Calculated properties

crystal	symmetry	method	result
In	Cmcm	MS2	conventional cell volume 101.8 Å³; number of atoms in the cell 4; volume per atom 25.45 Å³
Li<sub>2</sub>BeF<sub>4</sub>	Ama2	r2SCAN+rVV10	volume of the unit cell 347.2 Å³; number of atoms in the cell 28
Ga6N3P2As	P3m1	PBEsol	volume of the unit cell (Z = 1) 190.1 Å³
Ti<sub>4</sub>Ni<sub>4</sub>GeSi<sub>3</sub>	Pm	r2SCAN	cell volume V (12 atoms) 158.0 Å³